DFT results

Formula	Space group	System	Functional	Result
Al<sub>3</sub>Ca<sub>3</sub>SrSi<sub>5</sub>	P3m1	-	r²SCAN, harmonic	ratio of the lowest phonon gap's upper edge to its lower (1 if there is no gap) by r2SCAN 1; zero-point energy by r2SCAN 39.9 meV per atom; vibrational entropy at 298 K by r2SCAN 347 J/(mol K)
Ru3Co2	I4/mmm	-2.4% uniaxial strain along [001]	PBEsol+DMFT	electronic heat capacity coefficient γ 32.960 mJ/(mol K²)
Fe<sub>2</sub>VTi	Fm-3m	-	r²SCAN	energy above hull 36 meV/atom; cohesive energy 4.81 eV/atom; states at Fermi level 0.65 per eV per atom; unenhanced Sommerfeld coefficient 6.12 mJ/(mol K²); density 6.65 g/cm³
YNiC2	Amm2	-	PBEsol+DMFT	electronic heat capacity coefficient γ 3.056 mJ/(mol K²)
CdBeSeTe	I2<sub>1</sub>2<sub>1</sub>2<sub>1</sub>	-	GGA-PBEsol	lowest optical phonon at the zone centre (negative if imaginary) 50.65 cm⁻¹; mean linear thermal expansion coefficient at 300 K 6.851 10⁻⁶/K; mean Grüneisen parameter at 300 K 0.753; heat capacity at constant pressure at 300 K 90.08 J/(mol K); entropy at 298.15 K 139.76 J/(mol K)
GaAg<sub>2</sub>Sr<sub>5</sub>	I4/mcm	-	r²SCAN	energy above hull 9 meV/atom; cohesive energy 2.46 eV/atom; states at Fermi level 0.67 per eV per atom; unenhanced Sommerfeld coefficient 12.56 mJ/(mol K²); density 4.24 g/cm³
ScPdAl	Pnma	-	r²SCAN	energy above hull 0.0 meV/atom; cohesive energy 4.80 eV/atom; states at Fermi level 0.45 per eV per atom; unenhanced Sommerfeld coefficient 3.15 mJ/(mol K²); density 5.62 g/cm³
In<sub>3</sub>PtIr<sub>2</sub>Mg<sub>3</sub>	P-62m	-	r²SCAN	energy above hull 82 meV/atom; cohesive energy 4.01 eV/atom; states at Fermi level 0.42 per eV per atom; unenhanced Sommerfeld coefficient 8.91 mJ/(mol K²); density 10.4 g/cm³; formation energy with spin-orbit coupling -0.404 eV/atom